rhombohedral K<sub>3</sub>LiFeH<sub>6</sub> (R-3c) | r2SCAN+rVV10 | total spin moment 0.00 μB/formula unit
orthorhombic ScSbO<sub>4</sub> (Pnc2) | r2SCAN+rVV10 | total spin moment 0.00 μB/formula unit
hexagonal Sc<sub>2</sub>Ga<sub>2</sub>O<sub>5</sub> (P6<sub>3</sub>/mmc) | HSE06 hybrid DFT | total spin moment 0.00 μB/formula unit
orthorhombic VCoAs (Pnma) | r2SCAN meta-GGA | total spin moment 0.00 μB/formula unit
trigonal Ho<sub>6</sub>Ni<sub>13</sub>Ga<sub>3</sub> (P-3m1) | r2SCAN meta-GGA (remark: 4f moments left out) | total spin moment 0.00 μB/formula unit
rhombohedral Na<sub>2</sub>Mn<sub>3</sub>TaO<sub>8</sub> (R-3m) | WC (remark: not the ground state) | total spin moment 11.99 μB/formula unit
Y2ZnO2Cl4 (P-4m2) | r2SCAN+rVV10 | total spin moment 0.00 μB/formula unit
hexagonal CsRbTe<sub>2</sub> (P-6m2) | r2SCAN meta-GGA | total spin moment 0.00 μB/formula unit
Sc4ZrN2 (P3m1) | r2SCAN meta-GGA (remark: the magnetic order is undecided) | total spin moment 0.24 μB/formula unit
orthorhombic NpI<sub>3</sub> (Cmcm) | HISS (remark: other calculations of this phase find no net moment) | total spin moment 4.0 μB/formula unit
Re2SiC2 (I4/mmm) | r2SCAN meta-GGA | total spin moment 0.00 μB/formula unit
orthorhombic MgZn<sub>2</sub>Be<sub>3</sub>Te<sub>6</sub> (Pna2<sub>1</sub>) | r2SCAN+rVV10 | total spin moment 0.00 μB/formula unit
trigonal LiBiS<sub>2</sub> (P-3m1) | r2SCAN+rVV10 | total spin moment 0.00 μB/formula unit
ScAgCu2F8 (I-4) | r2SCAN meta-GGA (remark: another spin order may be lower) | total spin moment 2.00 μB/formula unit
cubic Ga<sub>8</sub>SbAs<sub>7</sub> (F-43m) | r2SCAN+rVV10 | total spin moment 0.00 μB/formula unit
orthorhombic Zn<sub>3</sub>Au<sub>2</sub>O<sub>6</sub> (Cccm) | r2SCAN meta-GGA | total spin moment 0.00 μB/formula unit
Ca4Pt3 (I-43d) | r2SCAN meta-GGA | total spin moment 0.00 μB/formula unit
cubic K<sub>2</sub>AgNiF<sub>6</sub> (Fm-3m) | r2SCAN meta-GGA | total spin moment 1.0 μB/formula unit
Heusler Co2MnGa (Fm-3m) | DFT-LDA | total spin moment 4.09 μB/formula unit
cubic AlCoO<sub>3</sub> (Pm-3m) | revPBE (remark: another spin order may be lower) | total spin moment 0.67 μB/formula unit
cubic VF<sub>3</sub> (Fd-3m) | r2SCAN+U+rVV10 | total spin moment 2.0 μB/formula unit
monoclinic K<sub>2</sub>CdSnO<sub>4</sub> (C2) | r2SCAN meta-GGA | total spin moment 0.00 μB/formula unit
monoclinic Sc<sub>6</sub>O<sub>5</sub> (C2/m) | r2SCAN+rVV10 | total spin moment 0.00 μB/formula unit
Sr3Al2VO9 (P-3m1) | r2SCAN meta-GGA | total spin moment 0.00 μB/formula unit